DFT results

compound, symmetry, case, functional, result
TiMnNa₂S₄, P2/m, at 300 K, r2SCAN meta-GGA, size of cubic forces relative to harmonic forces in per cent for classical thermal motion 21; 4ph percentage of the scattering rate of heat-carrying modes 14; percentage contribution of tunneling to thermal conductivity 21
SrCa2Te3, Immm, at 600 K, r2SCAN+rVV10, size of cubic forces relative to harmonic forces in per cent for classical thermal motion 28; 4ph percentage of the scattering rate of heat-carrying modes 18; percentage contribution of tunneling to thermal conductivity 6
SrMgGe, P4/nmm, at 300 K, r2SCAN meta-GGA, size of cubic forces relative to harmonic forces in per cent for classical thermal motion 17; 4ph percentage of the scattering rate of heat-carrying modes 9; percentage contribution of tunneling to thermal conductivity 2
Cr₄CuGeS₈, F-43m, at 300 K, r2SCAN meta-GGA, size of cubic forces relative to harmonic forces in per cent for classical thermal motion 16; 4ph percentage of the scattering rate of heat-carrying modes 5; percentage contribution of tunneling to thermal conductivity 3
Ba₆TeS₅, C2/m, at 300 K, r2SCAN+rVV10, size of cubic forces relative to harmonic forces in per cent for classical thermal motion 20; 4ph percentage of the scattering rate of heat-carrying modes 6
Mo₂Cs₃Cl₉, P6₃/mmc, at 300 K, r2SCAN+U+rVV10, size of cubic forces relative to harmonic forces in per cent for classical thermal motion 22; 4ph percentage of the scattering rate of heat-carrying modes 12; percentage contribution of tunneling to thermal conductivity 20
CaSF, Cmce, at 300 K, r2SCAN meta-GGA, size of cubic forces relative to harmonic forces in per cent for classical thermal motion 20; 4ph percentage of the scattering rate of heat-carrying modes 10; percentage contribution of tunneling to thermal conductivity 12
Al₅In₃O₁₂, Ia-3d, at 600 K, r2SCAN meta-GGA, size of cubic forces relative to harmonic forces in per cent for classical thermal motion 18; 4ph percentage of the scattering rate of heat-carrying modes 17; percentage contribution of tunneling to thermal conductivity 65
LaVO4, I41/a, at 600 K, r2SCAN meta-GGA, size of cubic forces relative to harmonic forces in per cent for classical thermal motion 21; 4ph percentage of the scattering rate of heat-carrying modes 10; percentage contribution of tunneling to thermal conductivity 18
InAgTeSe, Cc, at 300 K, r2SCAN+rVV10, size of cubic forces relative to harmonic forces in per cent for classical thermal motion 24; 4ph percentage of the scattering rate of heat-carrying modes 32; percentage contribution of tunneling to thermal conductivity 10
P₂O₅, Fdd2, at 600 K, r2SCAN meta-GGA, size of cubic forces relative to harmonic forces in per cent for classical thermal motion 19
half-Heusler CoZrSb, -, at 300 K, r2SCAN meta-GGA, size of cubic forces relative to harmonic forces in per cent for classical thermal motion 12; 4ph percentage of the scattering rate of heat-carrying modes 5; percentage contribution of tunneling to thermal conductivity 0.00